Mg2NbPd3 (space group P4/mmm, #123); r²SCAN; mean Mg Bader volume: 5.5 Å3; mean Nb Bader volume: 14.7 Å3; mean Pd Bader volume: 22.9 Å3
Nb3CoAl3Si2 (space group P-62m); HSE12; theoretical band gap Eg: 0.0 eV
C2H3O7PU (space group P21/c, #14), C 1s core level; HSE; core-level-to-VBM binding energy difference: 283.31 eV
ScCo4Zn (space group F-43m, #216); r2SCAN + spin-orbit coupling; orbital moment of Sc for a-axis magnetisation: -0.012 Bohr magnetons; orbital moment of Co for a-axis magnetisation: 0.079 Bohr magnetons
BaGa2Se4 (space group Cccm, #66), substitutional silicon impurity at the gallium site (Si_Ga); r2SCAN+rVV10 with HSE06 band edges (remark: further charges may be stable); E(1+/1-) - E_VBM: 2.62 eV; E_CBM - E(1+/1-): 0.19 eV
WMo2Co2 (space group I4mm, #107); r2SCAN+rVV10; net spin moment: 0.4 μ_B/atom
K3Y2NpTe6 (space group C2/m, #12); r2SCAN+rVV10; local magnetic moment on Np: 3.85 Bohr magnetons
a-Al2O3/largely disordered RuTl interface, interfacial oxygen 7 nm⁻²; r2SCAN with HSE06 band edges (remark: a learned potential made the glass; doubtful); p-type barrier height: 3.245 eV
La2Zn3Al (space group Imm2); r²SCAN; average La Bader charge: 1.40 e; average Zn Bader charge: -0.95 e; average Al Bader charge: 0.05 e
letovicite (N3H13S2O8); r2SCAN+rVV10; energy above hull (E_hull): 0.0 meV per atom; cohesive energy: 3.80 eV/atom; D_calc: 1.92 g/cc; vs experimental value: density 1.82 g/cm³ (letovicite, triclinic, calculated from X-ray cell)
Ti2Mn2CoRhGe2 (space group P-4m2, #115); r²SCAN; average Ti Bader charge: 1.33 e; average Mn Bader charge: -0.15 e; average Co Bader charge: -0.66 e; average Rh Bader charge: -1.10 e; average Ge Bader charge: -0.30 e
Mg3ZnTe4 (space group P-43m, #215); r2SCAN and r2SCAN+rVV10; static k value: 8
LiZnPSe4 (space group I-4, #82); r2SCAN+rVV10; elastic tensor component C16: -3.7 GPa
Ta5NbC4 (space group C2/m, #12); r²SCAN; elastic tensor component C44: 171 GPa; elastic tensor component C55: 120 GPa; elastic tensor component C66: 137 GPa; elastic tensor component C15: 7.4 GPa; elastic tensor component C25: -6.6 GPa; elastic tensor component C35: 11.3 GPa
MgPd3Al9 (space group C2/m); r²SCAN; average Mg Bader charge: 1.62 e; average Pd Bader charge: -2.71 e; average Al Bader charge: 0.72 e
Lu2Ni2In (space group Cmmm, #65); r²SCAN; number of 5d electrons per lutetium atom in filled states: 2.2; DOS-weighted average of E − EF over occupied Lu 5d states: -2.50 eV; number of 4f electrons per lutetium atom in filled states: 14; DOS-weighted average of E − EF over occupied Lu 4f states: -4.78 eV; number of 3d electrons per nickel atom in filled states: 8.9; DOS-weighted average of E − EF over occupied Ni 3d states: -1.97 eV